{"formula": "Sc₄IrCoPd₂", "sg": "R3̄m", "xc": "GGA-PBEsol", "cell volume V (hexagonal axes) [Å³]": 393.1, "number of atoms in the cell": 24}
{"formula": "Ca₂AgAuP₂", "sg": "P6̄m2", "xc": "GGA-PBE", "cell volume V [Å³]": 127.4, "number of atoms in the cell": 6}
{"formula": "YSi₃", "sg": "Pm3̄m", "xc": "r2SCAN meta-GGA", "cell volume V [Å³]": 70.83, "number of formula units Z": 1, "volume per atom [Å³]": 17.71}
{"formula": "Zn₂TeS", "sg": "Cm", "xc": "DFT-LDA", "cell volume V [Å³]": 543.9, "number of formula units Z": 6}
{"formula": "TaMn", "sg": "Pm-3m", "xc": "vdW-DF3-opt2", "cell volume V [Å³]": 28.00, "number of formula units Z": 1, "volume per atom [Å³]": 14.00}
{"formula": "TiCrO4", "sg": "Pmn21", "xc": "MACE-MPA-0 (machine-learned potential)", "cell volume V (Z = 2) [Å³]": 135.0}
{"formula": "MgAlIO₆", "sg": "P4₂nm", "xc": "r2SCAN meta-GGA", "cell volume V [Å³]": 182.0, "number of formula units Z": 2}
{"formula": "GeNbO", "sg": "C2/m", "xc": "r2SCAN meta-GGA", "cell volume V [Å³]": 180.7, "number of atoms in the cell": 12, "volume per atom [Å³]": 15.06}
{"formula": "Cd2SnSe2Te", "sg": "Imm2", "xc": "PET-MAD-S 1.6 (machine-learned potential)", "cell volume V [Å³]": 312.3, "number of atoms in the cell": 12}
{"formula": "CuAg2O", "sg": "C2/m", "xc": "r2SCAN meta-GGA", "cell volume V (Z = 4) [Å³]": 219.4, "volume per atom [Å³]": 13.72}
{"formula": "Sc₄Se₃S", "sg": "Pm3̄m", "xc": "r2SCAN meta-GGA", "cell volume V [Å³]": 157.7, "number of formula units Z": 1, "volume per atom [Å³]": 19.72}
{"formula": "WHfO4", "sg": "Cmmm", "xc": "GGA-PBEsol", "cell volume V [Å³]": 141.9, "number of formula units Z": 2}